First-principles data

Formula & measured & Functional & Calculated min. direct gap [eV] & 50th-percentile optical transition energy [eV] \\
\hline
scheelite yttrium niobate & YNbO4 (C2/c): optical gap 4.3 eV (luminescence excitation spectrum) & HSE06 & 5.633 & 9.854 \\